Calculated properties

NaAgHfF6 in P-31c
functional: r²SCAN
conventional cell volume: 277.0 Å³
number of formula units Z: 2
volume per atom: 15.39 Å³

Sc₂GaAlSe₆ in Cm, #8
functional: SevenNet-l3i5+D3(BJ) (machine-learned potential)
unit cell volume: 454.0 Å³
number of formula units Z: 2

KLaTiReO6 in P42/mmc
functional: r²SCAN
cell volume V: 244.8 Å³
number of atoms in the cell: 20

Zn₂GaO₂N in Cmc2₁, #36
functional: HSE
unit cell volume: 283.0 Å³
number of atoms in the cell: 24
volume per atom: 11.79 Å³